When demicheleite-(Cl) (BiSCl) (space group Pnma) is calculated with LDA, the unit cell volume is 284.4 Å³ and the number of formula units Z is 4.
We ran r²SCAN on K2Ti2Sn2O7 (space group P-3m1) and found that its conventional cell volume is 236.7 Å³ and its number of atoms in the cell is 13.
When LaMgAuAg (space group R3m) is calculated with MACE-MPA-0 (machine-learned potential), the volume of the conventional unit cell (hexagonal axes, Z = 3) is 289.5 Å³.
When Nb3Sb (space group Pm-3n) is calculated with PET-OMAD-S (machine-learned potential), the unit cell volume is 143.8 Å³ and the number of atoms in the cell is 8.
We ran r²SCAN on ZrTi3Mo2 (space group P4/mmm) and found that its volume of the conventional unit cell is 103.7 Å³, its number of formula units Z is 1 and its volume per atom is 17.28 Å³.
When C30H18 (space group P21/c) is calculated with HSE06+D3, the cell volume V (Z = 2) is 900.6 Å³.
When Er2NiSn6 (space group Cmmm) is calculated with LDA, the unit cell volume (18 atoms) is 401.2 Å³ and the volume per atom is 22.29 Å³.
When Li2CdCl2Br2 (space group Cmmm) is calculated with PBE0, the volume of the conventional unit cell is 321.4 Å³, the number of formula units Z is 2 and the volume per atom is 22.96 Å³.
We ran GGA-PBEsol on TaV3CN (space group Imm2) and found that its volume of the conventional unit cell is 138.9 Å³ and its number of formula units Z is 2.
We ran GGA-PBEsol on TiFe4Ir (space group F-43m) and found that its volume of the conventional unit cell is 284.8 Å³ and its number of formula units Z is 4.
We ran r²SCAN on EuSnF6 (space group Fm-3m) and found that its conventional cell volume (Z = 4) is 672.0 Å³.
When Ga2AlAs2P (space group P3m1) is calculated with GGA-PBEsol, the cell volume V is 262.6 Å³, the number of formula units Z is 2 and the volume per atom is 21.88 Å³.
We ran r²SCAN+rVV10 on Mg2InGaI6 (space group P2_1/m) and found that its cell volume is 696.4 Å³ and its number of formula units Z is 2.
When CsUCuSe3 (space group Cmcm) is calculated with SevenNet-l3i5 (machine-learned potential), the conventional cell volume (Z = 4) is 723.8 Å³.
We ran r²SCAN on RbKO (space group R-3m) and found that its cell volume (hexagonal axes, 18 atoms) is 426.7 Å³.
When Ti2GeC MAX phase (space group P63/mmc) is calculated with r²SCAN, the unit-cell volume is 106.4 Å³ and the number of atoms in the cell is 8.
When GeSb2Se4 (space group I-4m2) is calculated with LDA, the volume of the conventional unit cell (14 atoms) is 350.4 Å³.
We ran rev-vdW-DF2 on molybdenum oxydibromide (MoOBr2) (space group C2/m) and found that its conventional cell volume (16 atoms) is 344.5 Å³ and its volume per atom is 21.53 Å³.
We ran vdW-DF-cx on LaNiCu2 (space group R3m) and found that its cell volume V (hexagonal axes) is 208.9 Å³, its number of formula units Z is 3 and its volume per atom is 17.41 Å³.
When LaPdZnGa2 (space group I-4m2) is calculated with r²SCAN+D3(BJ)-ATM, the unit cell volume (Z = 2) is 193.8 Å³.
We ran r²SCAN on Mg3Pd6Ga2Bi (space group I4/mmm) and found that its volume of the unit cell is 797.3 Å³, its number of atoms in the cell is 48 and its volume per atom is 16.61 Å³.
When IrPSe (space group R3) is calculated with r²SCAN, the volume of the unit cell (hexagonal axes) is 595.4 Å³ and the number of formula units Z is 12.
When MgZnGe2O6 (space group Pmc21) is calculated with SevenNet-l3i5+D3(BJ) (machine-learned potential), the volume of the conventional unit cell is 188.9 Å³ and the number of formula units Z is 2.
When ZrNb4 (space group I4/m) is calculated with r²SCAN, the cell volume (Z = 2) is 189.7 Å³.
We ran r²SCAN on HfZr2Mn9 (space group P3m1) and found that its unit-cell volume is 191.3 Å³ and its number of atoms in the cell is 12.
We ran RPBE on SnZnS2 (space group P-4m2) and found that its volume of the conventional unit cell is 109.8 Å³ and its number of atoms in the cell is 4.
When TaNbAsP (space group Imm2) is calculated with GGA-PBEsol, the unit-cell volume (8 atoms) is 130.3 Å³.
When In2BN3 (space group Cmc2_1) is calculated with GGA-PBEsol, the unit cell volume (24 atoms) is 272.0 Å³ and the volume per atom is 11.33 Å³.
We ran r²SCAN on LuSc2AlN4 (space group R3m) and found that its unit cell volume (hexagonal axes, 24 atoms) is 266.0 Å³.
We ran PET-OMat-S (machine-learned potential) on InGaSbBi (space group R3m) and found that its cell volume (hexagonal axes) is 422.8 Å³ and its number of formula units Z is 3.
When In3AsSb2 (space group Cm) is calculated with GGA-PBEsol, the volume of the conventional unit cell is 302.7 Å³ and the number of formula units Z is 2.
When In2AlN2As (space group P3m1) is calculated with GAM, the unit-cell volume (12 atoms) is 222.6 Å³ and the volume per atom is 18.55 Å³.